compound  symmetry  method  result
rhombohedral Ni$_3$VSe$_3$S  R3m  r2SCAN  electrons per atom (filled shells, Ni 3d) 8.7; band centre from the Fermi level (filled shells, Ni 3d) -1.94 eV; electrons per atom (filled shells, V 3d) 4.0; band centre from the Fermi level (filled shells, V 3d) -2.50 eV; electrons per atom (filled shells, Se 4p) 4.5; band centre from the Fermi level (filled shells, Se 4p) -3.94 eV
triclinic PtSi$_4$P$_4$  P1  r2SCAN  electrons per atom (filled shells, Pt 5d) 8.8; band centre from the valence band top (filled shells, Pt 5d) -4.83 eV; electrons per atom (filled shells, Si 3p) 2.5; electrons per atom (filled shells, P 3p) 3.6; band centre from the valence band top (filled shells, P 3p) -5.06 eV
orthorhombic Fe$_5$Ir  Cmmm  r2SCAN  electrons per atom (filled shells, Fe 3d) 6.7; band centre from the Fermi level (filled shells, Fe 3d) -2.50 eV; electrons per atom (filled shells, Ir 5d) 8.1; band centre from the Fermi level (filled shells, Ir 5d) -3.29 eV
ScPtAl  Pnma  r2SCAN  electrons per atom (filled shells, Sc 3d) 1.8; band centre from the Fermi level (filled shells, Sc 3d) -2.47 eV; electrons per atom (filled shells, Pt 5d) 9.0; band centre from the Fermi level (filled shells, Pt 5d) -4.20 eV; electrons per atom (filled shells, Al 3p) 2.4; band centre from the Fermi level (filled shells, Al 3p) -3.41 eV
monoclinic Ba$_2$Ir$_2$Sn  C2/c  r2SCAN  electrons per atom (filled shells, Ba 5p) 6.0; band centre from the Fermi level (filled shells, Ba 5p) -13.58 eV; electrons per atom (filled shells, Ir 5d) 8.4; band centre from the Fermi level (filled shells, Ir 5d) -2.25 eV; electrons per atom (filled shells, Sn 5s) 1.6; band centre from the Fermi level (filled shells, Sn 5s) -7.59 eV
tetragonal Zr$_4$In$_3$Al  P4/mmm  r2SCAN  electrons per atom (filled shells, Zr 4d) 3.1; band centre from the Fermi level (filled shells, Zr 4d) -1.58 eV; electrons per atom (filled shells, In 5s) 1.0; band centre from the Fermi level (filled shells, In 5s) -6.14 eV; electrons per atom (filled shells, In 5p) 2.3; band centre from the Fermi level (filled shells, In 5p) -2.77 eV
tetragonal LaMgRhSn$_2$  P4/nmm  r2SCAN  electrons per atom (filled shells, La 5d) 2.1; band centre from the Fermi level (filled shells, La 5d) -2.17 eV; electrons per atom (filled shells, La 4f) 0.2; band centre from the Fermi level (filled shells, La 4f) -1.41 eV; electrons per atom (filled shells, Rh 4d) 8.5; band centre from the Fermi level (filled shells, Rh 4d) -2.37 eV
monoclinic C$_{10}$H$_{22}$Cl$_4$Se$_2$Sn  C2/c  r²SCAN+rVV10  electrons per atom (filled shells, Se 4p) 3.9; electrons per atom (filled shells, Cl 3p) 5.5; band centre from the valence band top (filled shells, Cl 3p) -1.35 eV
Li2AuNpO6  C2/m  r2SCAN  electrons per atom (filled shells, Au 5d) 8.7; band centre from the valence band top (filled shells, Au 5d) -3.81 eV; electrons per atom (filled shells, Np 6d) 1.7; band centre from the valence band top (filled shells, Np 6d) -3.97 eV; electrons per atom (filled shells, Np 5f) 3.5; band centre from the valence band top (filled shells, Np 5f) -2.55 eV
rhombohedral MnPt$_3$Te$_8$  R$\bar{3}$m  r²SCAN+rVV10  electrons per atom (filled shells, Mn 3d) 5.5; band centre from the Fermi level (filled shells, Mn 3d) -3.43 eV; electrons per atom (filled shells, Pt 5d) 8.8; band centre from the Fermi level (filled shells, Pt 5d) -4.27 eV; electrons per atom (filled shells, Te 5s) 1.9; band centre from the Fermi level (filled shells, Te 5s) -11.66 eV
CaPtSi3  I4mm  r2SCAN  electrons per atom (filled shells, Pt 5d) 9.0; band centre from the Fermi level (filled shells, Pt 5d) -4.83 eV; electrons per atom (filled shells, Si 3p) 3.0; band centre from the Fermi level (filled shells, Si 3p) -4.19 eV
orthorhombic Sc$_2$GaGe$_2$  Immm  r2SCAN  electrons per atom (filled shells, Sc 3d) 1.9; band centre from the Fermi level (filled shells, Sc 3d) -1.70 eV; electrons per atom (filled shells, Ga 4s) 1.1; band centre from the Fermi level (filled shells, Ga 4s) -6.53 eV; electrons per atom (filled shells, Ga 4p) 2.3; band centre from the Fermi level (filled shells, Ga 4p) -3.67 eV
hexagonal LiHoGe  P$\bar{6}$2m  r2SCAN  electrons per atom (filled shells, Ho 5d) 2.0; band centre from the Fermi level (filled shells, Ho 5d) -2.12 eV; electrons per atom (filled shells, Ge 4s) 1.4; band centre from the Fermi level (filled shells, Ge 4s) -8.10 eV; electrons per atom (filled shells, Ge 4p) 3.5; band centre from the Fermi level (filled shells, Ge 4p) -1.79 eV
orthorhombic Mo$_5$CoRh$_6$  Immm  r2SCAN  electrons per atom (filled shells, Mo 4d) 5.1; band centre from the Fermi level (filled shells, Mo 4d) -2.94 eV; electrons per atom (filled shells, Co 3d) 7.6; band centre from the Fermi level (filled shells, Co 3d) -2.64 eV; electrons per atom (filled shells, Rh 4d) 8.2; band centre from the Fermi level (filled shells, Rh 4d) -3.25 eV
orthorhombic YCo$_6$Sn$_6$  Immm  r2SCAN  electrons per atom (filled shells, Y 4d) 2.5; band centre from the Fermi level (filled shells, Y 4d) -3.22 eV; electrons per atom (filled shells, Co 3d) 7.9; band centre from the Fermi level (filled shells, Co 3d) -2.24 eV; electrons per atom (filled shells, Sn 5s) 1.4; band centre from the Fermi level (filled shells, Sn 5s) -8.15 eV
hexagonal Fe$_3$Al$_2$Si  P6$_3$/mmc  r2SCAN  electrons per atom (filled shells, Fe 3d) 6.9; band centre from the Fermi level (filled shells, Fe 3d) -2.44 eV; electrons per atom (filled shells, Al 3p) 2.4; band centre from the Fermi level (filled shells, Al 3p) -4.14 eV; electrons per atom (filled shells, Si 3p) 3.0; band centre from the Fermi level (filled shells, Si 3p) -4.61 eV